Task: estimate the HSE06 result for monoclinic ordered Bi2Se0.5S2.5 (P2_1/m).
Answer: computed VBM–CBM gap 1.88 eV

Q: What does r2SCAN give for Sc3TiB8 (P6/mmm)?
A: The computed VBM–CBM gap is 0.00 eV.

Task: estimate the HSE06 result for orthorhombic SnCdBrCl3 (Cmcm).
Answer: computed VBM–CBM gap 3.25 eV

Q: What does r2SCAN+rVV10 give for hexagonal AuScSi (P-6m2)?
A: The computed VBM–CBM gap is 0.00 eV.

Q: What does HISS give for tetragonal Mg3Co2Mn (P4/mmm) (in the MnCo2Tl3 lattice)?
A: The computed VBM–CBM gap is 0.00 eV.

Task: estimate the r2SCAN+rVV10 result for orthorhombic VWTa2S8 (Imm2).
Answer: computed VBM–CBM gap 0.00 eV

Q: What does r2SCAN give for Mo3S2Se2Te2 (P3m1)?
A: The computed VBM–CBM gap is 0.00 eV.

Q: What does HSE06 give for rhombohedral Mn3NdBa4O12 (R-3m) (remark: 4f levels left out)?
A: The computed VBM–CBM gap is 0.00 eV.

Task: estimate the HSE06 result for VP4O12 (C2/m).
Answer: computed VBM–CBM gap 2.96 eV

Task: estimate the PBEsol result for Sr2NiO4 (I4/mmm) (spins alternating (001) planes).
Answer: computed VBM–CBM gap 0.00 eV

Q: What does HISS give for trigonal MgCsSbBr6 (P312) (pressure: 1.5 GPa)?
A: The computed VBM–CBM gap is 3.98 eV.

Q: What does HSE06 give for orthorhombic AgIrCu2 (Pmmm) (in the Ru2IrAg lattice)?
A: The computed VBM–CBM gap is 0.00 eV.

Task: estimate the rVV10 result for triclinic C2H18CdN2O12S2 (P-1) ((001) biaxial strain, ε = -0.8%).
Answer: computed VBM–CBM gap 4.43 eV

Q: What does HSE06 give for YZr3F15 (C2/c)?
A: The computed VBM–CBM gap is 8.13 eV.

Task: estimate the HSEsol result for orthorhombic CdPdCa (001) (Pnma) (8.4 Å thick).
Answer: computed VBM–CBM gap 0.00 eV

Q: What does BLYP give for monoclinic TiZrHf2Si4 (Pm) (-1.5% [100] uniaxial strain)?
A: The computed VBM–CBM gap is 0.00 eV.

Task: estimate the HSE06 result for C11H17Cl3O4 (P21).
Answer: computed VBM–CBM gap 5.73 eV

Task: estimate the HSE12 result for Ti5Al2C3 (R-3m) (+1% biaxial strain in the (11-20) plane).
Answer: computed VBM–CBM gap 0.00 eV

Q: What does HSE06 give for hexagonal Ba7H12Cl2 (P-6)?
A: The computed VBM–CBM gap is 4.47 eV.

Q: What does HSE06 give for orthorhombic Zn3Sr2O5 (Immm)?
A: The computed VBM–CBM gap is 2.01 eV.

Task: estimate the mBEEF result for orthorhombic ordered Sn0.25Si0.75 (Imm2) (-0.8% [001] uniaxial strain).
Answer: computed VBM–CBM gap 0.58 eV

Task: estimate the HSE06 result for monoclinic Cs6OS2 (P2_1/c).
Answer: computed VBM–CBM gap 2.93 eV

Q: What does HSE06 give for C13H19ClO3 (P-1)?
A: The computed VBM–CBM gap is 5.34 eV.

Q: What does r2SCAN give for monoclinic AuCu4Pd (P2_1/m)?
A: The computed VBM–CBM gap is 0.00 eV.